| Crystal | Symmetry | Case | Method | Cleavage energy [J/m2] |
|---|---|---|---|---|
| Sn3HfS8 | P-3m1, #164 | free-standing 2D crystal, 3 monolayers | r2SCAN+D3(BJ) | 0.32 |
| CdI2-type magnesium iodide | - | free-standing 2D crystal, 1L | PBE+D3(BJ) | 0.22 |